DFT results

With HSE06 + SOC, we obtain for electrons in WOCl4 in I4 a Seebeck coefficient at 900 K and a carrier concentration of 1e+18 cm⁻³ of -763 μV/K, a Seebeck coefficient at 900 K and a carrier concentration of 1e+19 cm⁻³ of -564 μV/K, a Seebeck coefficient at 900 K and a carrier concentration of 1e+20 cm⁻³ of -367 μV/K and a Seebeck coefficient at 900 K and a carrier concentration of 1e+21 cm⁻³ of -173 μV/K.
Calculations on orthorhombic Bi₂Fe₄O₉ in Pbam with r2SCAN+U (remark: without scattering by spins) yield a lattice thermal conductivity along the a axis at 300 K from the Boltzmann transport equation with r2SCAN+U of 3.14 W m-1 K-1, a lattice thermal conductivity along the b axis at 300 K (BTE, r2SCAN+U) of 3.80 W m-1 K-1, a lattice thermal conductivity along the c axis at 300 K (BTE, r2SCAN+U) of 4.21 W m-1 K-1, a lattice thermal conductivity along the most conductive direction at 300 K (BTE, r2SCAN+U) of 4.21 W m-1 K-1 and a directionally averaged isotopically pure lattice thermal conductivity κ_lat at 300 K from the Boltzmann transport equation with r²SCAN+U of 3.74 W m-1 K-1.
With r2SCAN and r2SCAN+rVV10, we obtain for orthorhombic AsPSr₂Zn in Cmc2₁ an electronic contribution to the dielectric constant of 8.70, an ionic contribution to the dielectric constant of 7.55, an index of refraction of 2.95, a linear birefringence of 0.088, an electronic zero-frequency reflectivity R(0) of 0.244 and an electronic polarizability of 22.2 Å³ per formula unit.
With r2SCAN meta-GGA, we obtain for rhombohedral OPSc₂ in R3̄m a hyperbolic bandwidth of 0.00 eV and a mean interband ε″ (800–2500 nm) of 10.
With rVV10, we obtain for orthorhombic F₂MnO₂Zn in Cmmm a longitudinal wave velocity of the polycrystalline aggregate of 5.875 km/s, a polycrystalline transverse sound velocity of 2.936 km/s and a Debye temperature from elastic constants of 435.4 K.
With r2SCAN meta-GGA, we obtain for Te substituting for As at the Al(001)/GaAs(001) interface, As-terminated (sheet concentration of 1.56×10¹⁴ atoms/cm²) (remark: the reference site may not be converged; an idealized interface; this method failed its lab check on Si and Ge) an interface segregation energy with respect to a bulk-like site in GaAs of -1.00 eV.
With r2SCAN meta-GGA, we obtain for hexagonal Ge₂PdY₃Zn₃ in P6̄2m a zz component of the Zn electric-field-gradient tensor in its principal axis system of -4.53 ×10²¹ V/m², a (V_xx − V_yy)/V_zz at the Zn site of 0.47, a magnitude of C_Q(Zn) of 13.4 MHz, a Zn NQR frequency ν_NQR (highest line) of 3.85 MHz, a zz component of the Ge electric-field-gradient tensor in its principal axis system of -9.39 ×10²¹ V/m² and a (V_xx − V_yy)/V_zz at the Ge site of 0.00.
Calculations on an In_Si center in trigonal Fe₂Si in P3̄m1 (1 out of 12) with r2SCAN meta-GGA (remark: doubtful) yield a lattice parameter a of 3.984 angstrom, a c-axis length of 4.938 angstrom, a mean dopant–neighbour distance over the 8 closest atoms of 2.588 angstrom and a relative change in volume per atom of 6.620 %.
Calculations on triclinic CsI₆SrTi in P1 with r2SCAN+U+rVV10 yield an absolute local spin moment on Ti including SOC of 0.97 Bohr magnetons and a total spin moment (SOC included) of 1.00 μB per formula unit.
With DFT-LDA, we obtain for cubic AuGaMgY in F4̄3m a ΔH_f of -0.71 eV per atom.
Calculations on hexagonal GaNbNi in P6₃/mmc with r2SCAN meta-GGA yield an Im ε_inter at ħω = 3 eV of 16 and an Im ε_inter at ħω = 5 eV of 10.
Calculations on tetragonal Cs₂In₉Rb in I4̄m2 with r2SCAN meta-GGA yield a hole effective mass in the ab plane of 0.15 m_e and a hole eff. mass (c direction) of 1.1 m_e.